Computed values

Crystal, Space group, Functional, Enthalpy of formation [eV atom⁻¹]
CrCo12Sn3, P4/mmm, SevenNet-l3i5 (machine-learned potential), 0.03
Al4Si2O8(OH)F3, Pc, DFT (r2SCAN), -3.20